With r2SCAN + spin-orbit coupling, we obtain for holes in Ge3Te2Se (P-3m1) (remark: The undoped crystal's own electrons and holes change the coefficient by 10 μV/K or more up to 10¹⁸ per cm³ at 300 K, up to 10¹⁹ at 600 K and up to 10²⁰ at 900 K, and the second set's often at heavier doping and lower temperature too. Those values hang on the gap, and on giving electrons and holes the same relaxation time. r2SCAN usually makes a gap too narrow. HSE06 gives these bands a gap of 0.29 eV) a thermopower at room temperature for a doping level of 1e+18 cm⁻³ of 163 μV K⁻¹, a thermopower at room temperature for a doping level of 1e+19 cm⁻³ of 76 μV K⁻¹ and a thermopower at room temperature for a doping level of 1e+20 cm⁻³ of 86 μV K⁻¹. Calculations on CB electrons in K2CdSe2O6 (R-3m) with HSE06 + spin-orbit coupling yield a thermopower at room temperature for a doping level of 1e+18 cm⁻³ of -455 μV K⁻¹, a thermopower at room temperature for a doping level of 1e+19 cm⁻³ of -262 μV K⁻¹, a thermopower at room temperature for a doping level of 1e+20 cm⁻³ of -106 μV K⁻¹ and a thermopower at room temperature for a doping level of 1e+21 cm⁻³ of -98 μV K⁻¹. Calculations on electrons in Y2Ti2O5S2 (I4/mmm) with HSE06 + spin-orbit coupling yield a thermopower at room temperature for a doping level of 1e+18 cm⁻³ of -562 μV K⁻¹, a thermopower at room temperature for a doping level of 1e+19 cm⁻³ of -365 μV K⁻¹, a thermopower at room temperature for a doping level of 1e+20 cm⁻³ of -173 μV K⁻¹ and a thermopower at room temperature for a doping level of 1e+21 cm⁻³ of -30 μV K⁻¹. With r2SCAN + spin-orbit coupling, we obtain for holes in IrP2 (P21/c) (remark: The undoped crystal's own electrons and holes change the coefficient by 10 μV/K or more up to 10¹⁹ per cm³ at 900 K, and the second set's often at heavier doping and lower temperature too. Those values hang on the gap, and on giving electrons and holes the same relaxation time. r2SCAN usually makes a gap too narrow. HSE06 gives these bands a gap of 1.17 eV) a thermopower at room temperature for a doping level of 1e+18 cm⁻³ of 480 μV K⁻¹, a thermopower at room temperature for a doping level of 1e+19 cm⁻³ of 289 μV K⁻¹, a thermopower at room temperature for a doping level of 1e+20 cm⁻³ of 148 μV K⁻¹ and a thermopower at room temperature for a doping level of 1e+21 cm⁻³ of 58 μV K⁻¹. With HSE06 + spin-orbit coupling, we obtain for electrons in SrMg2CrN4 (Pmn21) a thermopower at room temperature for a doping level of 1e+18 cm⁻³ of -723 μV K⁻¹, a thermopower at room temperature for a doping level of 1e+19 cm⁻³ of -525 μV K⁻¹, a thermopower at room temperature for a doping level of 1e+20 cm⁻³ of -328 μV K⁻¹ and a thermopower at room temperature for a doping level of 1e+21 cm⁻³ of -141 μV K⁻¹. Calculations on CB electrons in novgorodovaite (Ca2(C2O4)Cl2·2H2O) with r2SCAN + spin-orbit coupling yield a thermopower at room temperature for a doping level of 1e+18 cm⁻³ of -695 μV K⁻¹, a thermopower at room temperature for a doping level of 1e+19 cm⁻³ of -497 μV K⁻¹, a thermopower at room temperature for a doping level of 1e+20 cm⁻³ of -299 μV K⁻¹ and a thermopower at room temperature for a doping level of 1e+21 cm⁻³ of -110 μV K⁻¹. Calculations on holes in BaGe2F6 (C2/c) with HSE06 + spin-orbit coupling yield a thermopower at room temperature for a doping level of 1e+18 cm⁻³ of 613 μV K⁻¹, a thermopower at room temperature for a doping level of 1e+19 cm⁻³ of 415 μV K⁻¹, a thermopower at room temperature for a doping level of 1e+20 cm⁻³ of 223 μV K⁻¹ and a thermopower at room temperature for a doping level of 1e+21 cm⁻³ of 67 μV K⁻¹. Calculations on hole carriers in Ge5Si11 (P1) with HSE06 + spin-orbit coupling yield a thermopower at room temperature for a doping level of 1e+18 cm⁻³ of 450 μV K⁻¹, a thermopower at room temperature for a doping level of 1e+19 cm⁻³ of 265 μV K⁻¹, a thermopower at room temperature for a doping level of 1e+20 cm⁻³ of 125 μV K⁻¹ and a thermopower at room temperature for a doping level of 1e+21 cm⁻³ of 29 μV K⁻¹. Calculations on hole carriers in o-MgB12C2 with HSE06 + spin-orbit coupling yield a thermopower at room temperature for a doping level of 1e+18 cm⁻³ of 526 μV K⁻¹, a thermopower at room temperature for a doping level of 1e+19 cm⁻³ of 330 μV K⁻¹, a thermopower at room temperature for a doping level of 1e+20 cm⁻³ of 152 μV K⁻¹ and a thermopower at room temperature for a doping level of 1e+21 cm⁻³ of 86 μV K⁻¹. Calculations on CB electrons in strontium magnesium diphosphate (SrMgP2O7) (P21/c) with r2SCAN + spin-orbit coupling yield a thermopower at room temperature for a doping level of 1e+18 cm⁻³ of -402 μV K⁻¹, a thermopower at room temperature for a doping level of 1e+19 cm⁻³ of -211 μV K⁻¹ and a thermopower at room temperature for a doping level of 1e+20 cm⁻³ of -68 μV K⁻¹. With r2SCAN + spin-orbit coupling, we obtain for CB electrons in PtZrSi (Pnma) (remark: The undoped crystal's own electrons and holes change the coefficient by 10 μV/K or more up to 10²⁰ per cm³ at 300 K, up to 10²⁰ at 600 K and up to 10²¹ at 900 K, and the second set's often at heavier doping and lower temperature too. Those values hang on the overlap, and on giving electrons and holes the same relaxation time. HSE06 gives these bands no gap) a thermopower at room temperature for a doping level of 1e+18 cm⁻³ of -15 μV K⁻¹, a thermopower at room temperature for a doping level of 1e+19 cm⁻³ of -16 μV K⁻¹, a thermopower at room temperature for a doping level of 1e+20 cm⁻³ of -25 μV K⁻¹ and a thermopower at room temperature for a doping level of 1e+21 cm⁻³ of -27 μV K⁻¹. Calculations on hole carriers in InCu4Sc (F-43m) with r2SCAN + spin-orbit coupling (remark: The undoped crystal's own electrons and holes change the coefficient by 10 μV/K or more up to 10²¹ per cm³ at 300 K, up to 10²¹ at 600 K and up to 10²¹ at 900 K, and the second set's often at heavier doping and lower temperature too. Those values hang on the overlap, and on giving electrons and holes the same relaxation time. r2SCAN can close a real gap. HSE06 gives these bands no gap) yield a thermopower at room temperature for a doping level of 1e+18 cm⁻³ of 19 μV K⁻¹, a thermopower at room temperature for a doping level of 1e+19 cm⁻³ of 20 μV K⁻¹, a thermopower at room temperature for a doping level of 1e+20 cm⁻³ of 28 μV K⁻¹ and a thermopower at room temperature for a doping level of 1e+21 cm⁻³ of 44 μV K⁻¹. With r2SCAN + spin-orbit coupling, we obtain for electrons in LaPS (Pnma) (remark: The undoped crystal's own electrons and holes change the coefficient by 10 μV/K or more up to 10¹⁸ per cm³ at 600 K and up to 10¹⁹ at 900 K, and the second set's often at heavier doping and lower temperature too. Those values hang on the gap, and on giving electrons and holes the same relaxation time. r2SCAN usually makes a gap too narrow. HSE06 gives these bands a gap of 0.73 eV) a thermopower at room temperature for a doping level of 1e+18 cm⁻³ of -363 μV K⁻¹, a thermopower at room temperature for a doping level of 1e+19 cm⁻³ of -177 μV K⁻¹ and a thermopower at room temperature for a doping level of 1e+20 cm⁻³ of -51 μV K⁻¹. With r2SCAN + spin-orbit coupling, we obtain for CB electrons in zinc nickel cyanide (ZnNi(CN)4) (P42/mcm) a thermopower at room temperature for a doping level of 1e+18 cm⁻³ of -662 μV K⁻¹, a thermopower at room temperature for a doping level of 1e+19 cm⁻³ of -464 μV K⁻¹, a thermopower at room temperature for a doping level of 1e+20 cm⁻³ of -270 μV K⁻¹ and a thermopower at room temperature for a doping level of 1e+21 cm⁻³ of -101 μV K⁻¹. Calculations on hole carriers in Zn4P6ON12 (I-43m) with HSE06 + spin-orbit coupling yield a thermopower at room temperature for a doping level of 1e+18 cm⁻³ of 737 μV K⁻¹, a thermopower at room temperature for a doping level of 1e+19 cm⁻³ of 538 μV K⁻¹, a thermopower at room temperature for a doping level of 1e+20 cm⁻³ of 341 μV K⁻¹ and a thermopower at room temperature for a doping level of 1e+21 cm⁻³ of 147 μV K⁻¹. With r2SCAN + spin-orbit coupling, we obtain for holes in GaAl2N3 (Cc) a thermopower at room temperature for a doping level of 1e+18 cm⁻³ of 708 μV K⁻¹, a thermopower at room temperature for a doping level of 1e+19 cm⁻³ of 510 μV K⁻¹, a thermopower at room temperature for a doping level of 1e+20 cm⁻³ of 314 μV K⁻¹ and a thermopower at room temperature for a doping level of 1e+21 cm⁻³ of 133 μV K⁻¹.